First-principles data

r2SCAN, harmonic, at constant volume run on CuNb₃O₈ (copper niobium oxide) (#2) finished: Cv (r2SCAN, harmonic, T = 298 K) = 227 J/(mol K)
r2SCAN run on ScNb₂Ru₃ intermetallic (#123) finished: energy above the ground-state hull = 30 meV atom⁻¹, cohesive energy = 6.43 eV/atom, DOS at the Fermi level = 0.56 per eV per atom, band value of the electronic specific heat coefficient = 7.86 mJ/(mol K²), D_calc = 9.27 g/cc
r2SCAN+rVV10 run on Cr₂Te₂BrCl (#25) finished: vib. entropy (50 K) = 27.0 J/(mol K), vib. entropy (100 K) = 79.8 J/(mol K), vib. entropy (200 K) = 162.6 J/(mol K), vib. entropy (298 K) = 217.2 J/(mol K), vib. entropy (600 K) = 319.2 J/(mol K), vib. entropy (1000 K) = 394.8 J/(mol K)
r2SCAN run on ZrAl (P4/mmm) finished: energy above the ground-state hull = 63 meV atom⁻¹, cohesive energy = 5.12 eV/atom, DOS at the Fermi level = 0.68 per eV per atom, band value of the electronic specific heat coefficient = 3.18 mJ/(mol K²), D_calc = 5.10 g/cc [experiment: ZrAl (Cmcm): density 5.02 g/cm³ (X-ray density, Guinier X-ray diffraction)]